Calculated properties

1. orthorhombic dicalcium silicide, substitutional B on the Si site (BSi): r²SCAN with HSE06 band edges photoluminescence linewidth at 300 K for recombination of a valence-band hole with the defect in charge state -1 0.22 eV
2. rhombohedral CdGa4P4S (space group R3m), vacancy on the S sublattice (VS): r²SCAN with HSE06 band edges (remark: further charges may be stable) photoluminescence linewidth at 300 K for recombination of a valence-band hole with the defect in charge state -1 0.22 eV
3. triclinic As26Ga27N (space group P1), As on the Ga site (AsGa), site 1a at 0.26 0.52 0.93: r²SCAN with HSE06 band edges (remark: further charges may be stable) full width at half maximum of the emission band at 300 K for electron capture at charge +2 0.22 eV
4. cubic dysprosium oxide, Li interstitial (Li_i): HSE06 (remark: further charges may be stable) photoluminescence linewidth at 300 K for recombination of a valence-band hole with the defect in charge state 0 0.67 eV
5. AcCl3 (space group P63/m), Se on Cl's site: r²SCAN+rVV10 with HSE06 band edges (remark: further charges may be stable) full width at half maximum of the emission band at 300 K for electron capture at charge 0 0.52 eV
6. SrAl2GeO6 (space group C2/c), Li on Sr's site: r²SCAN with HSE06 band edges (remark: further charges may be stable) full width at half maximum of the emission band at 300 K for electron capture at charge 0 0.81 eV
7. trirutile zinc tantalate, substitutional Al on the Zn site (AlZn): r²SCAN with HSE06 band edges photoluminescence linewidth at 300 K for recombination of a valence-band hole with the defect in charge state 0 0.65 eV
8. orthorhombic F5GaMg (space group C2221), substitutional Sn on the Ga site (SnGa): r²SCAN with HSE06 band edges photoluminescence linewidth at 300 K for recombination of a valence-band hole with the defect in charge state 0 0.93 eV
9. monoclinic CaHNaO4Si (space group P21), vacancy on the Ca sublattice (VCa): r²SCAN with HSE06 band edges full width at half maximum of the emission band at 300 K for electron capture at charge -1 0.83 eV
10. rhombohedral BaC4Mg3O12 (space group R32), substitutional La on the Ba site (LaBa): r²SCAN with HSE06 band edges (remark: further charges may be stable) photoluminescence linewidth at 300 K for recombination of a valence-band hole with the defect in charge state -1 1.02 eV
11. α-La2O6W, substitutional F on the O site (FO), site 2a at 0 0.01 0.54: r²SCAN with HSE06 band edges (remark: further charges may be stable) photoluminescence linewidth at 300 K for recombination of a valence-band hole with the defect in charge state 0 0.69 eV
12. scheelite-type BaMoO4 (space group I41/a), Pm on Ba's site: r²SCAN with HSE06 band edges (remark: further charges may be stable) photoluminescence linewidth at 300 K for recombination of a valence-band hole with the defect in charge state 0 0.70 eV
13. pyrochlore scandium disilicate, Sc on the Si site (ScSi): r²SCAN with HSE06 band edges (remark: further charges may be stable) full width at half maximum of the emission band at 300 K for electron capture at charge 0 0.79 eV
14. δ-strontium metasilicate, substitutional Li on the Sr site (LiSr), site 2i at 0.41 0.77 0.35: r²SCAN with HSE06 band edges (remark: further charges may be stable) full width at half maximum of the emission band at 300 K for electron capture at charge 0 0.76 eV
15. cubic bismuth germanate (space group I-43d), substitutional Ni on the Ge site (NiGe): r²SCAN with HSE06 band edges (remark: further charges may be stable) photoluminescence linewidth at 300 K for recombination of a valence-band hole with the defect in charge state -2 0.60 eV
16. double perovskite strontium zinc tungstate (space group P21/c), substitutional N on the O site (NO), site 4e at 0.27 0.72 0.03: r²SCAN with HSE06 band edges (remark: The perfect crystal gains by a distortion that a defect or a carrier set off in another calculation, so it is probably unstable at 0 K, and these numbers are for the undistorted form) full width at half maximum of the emission band at 300 K for electron capture at charge 0 0.75 eV
17. double perovskite tricalcium tungstate, substitutional Gd on the Ca site (GdCa), site 4e at 0.23 0.06 0.74: r²SCAN with HSE06 band edges (remark: further charges may be stable) photoluminescence linewidth at 300 K for recombination of a valence-band hole with the defect in charge state 0 0.67 eV
18. orthorhombic Al4BaO7 (space group Pmn21), substitutional N on the O site (NO), site 4b at 0.22 0.86 0.33: r²SCAN with HSE06 band edges full width at half maximum of the emission band at 300 K for electron capture at charge 0 0.83 eV
19. triclinic B4O11Sc2Sr2 (space group P-1), vacancy on the O sublattice (VO), site 2i at 0.04 0.24 0.56: r²SCAN with HSE06 band edges photoluminescence linewidth at 300 K for recombination of a valence-band hole with the defect in charge state 0 0.91 eV
20. Li3NbO4 (space group I-43m), W on Nb's site: DD-RSH-CAM photoluminescence linewidth at 300 K for recombination of a valence-band hole with the defect in charge state 0 0.83 eV
21. H-type lanthanum disilicate, substitutional Zr on the La site (ZrLa), site 2i at 0.24 0.72 0.35: r²SCAN with HSE06 band edges (remark: further charges may be stable) photoluminescence linewidth at 300 K for recombination of a valence-band hole with the defect in charge state 0 0.73 eV
22. Si2ON2 (space group Cmc21), Ga on Si's site: HSE06 (remark: further charges may be stable) full width at half maximum of the emission band at 300 K for electron capture at charge 0 0.76 eV
23. zircon-type bismuth vanadate, Bi on the vanadium site (Bi_V): r²SCAN with HSE06 band edges (remark: further charges may be stable) photoluminescence linewidth at 300 K for recombination of a valence-band hole with the defect in charge state -1 0.62 eV
24. monoclinic lutetium niobate (space group P2/c), substitutional N on the O site (NO), site 4g at 0.26 0.44 0.98: r²SCAN with HSE06 band edges (remark: further charges may be stable) full width at half maximum of the emission band at 300 K for electron capture at charge 0 0.68 eV